Computed values

When tetragonal Ti₂Co₃In (space group P4/mmm) is calculated with r2SCAN meta-GGA, the DOS at EF is 0.34 per eV per atom.
When orthorhombic Ca₄CuAl₃ (space group Pmm2) is calculated with r2SCAN meta-GGA, the DOS at EF is 0.57 per eV per atom.